{"compound": "SiC", "system": "N migration by the vacancy mechanism, 4H, on C's site, paired with a vacancy of C, charge +2, unpaired electrons: 1", "method": "RPA+ on HSE06's orbitals", "remark": "The program warned of lost_moment; this method missed its lab check", "migration barrier (within the (0 0 1) plane) [eV]": 4.36}
{"compound": "BaCuScTe2Se", "space_group": "Cmcm", "method": "r²SCAN+rVV10", "nearest neighbours (Cu–Se) [Å]": 2.47, "nearest neighbours (Cu–Te) [Å]": 2.59, "nearest neighbours (Sc–Se) [Å]": 2.78, "nearest neighbours (Ba–Se) [Å]": 3.29}
{"compound": "MgNb2Rh3Sb3", "space_group": "Cc, No. 9", "method": "DFT (r2SCAN)", "energy above hull [meV/atom]": 0.0, "cohesive energy [eV/atom]": 4.99, "density [g/cm³]": 8.28, "formation energy with spin-orbit coupling [eV/atom]": -0.705}
{"compound": "Sc6CN2", "space_group": "C2/m, No. 12", "system": "neutral nitrogen vacancy, N-rich", "method": "DFT (r2SCAN)", "unrelaxed formation energy [eV]": 5.16}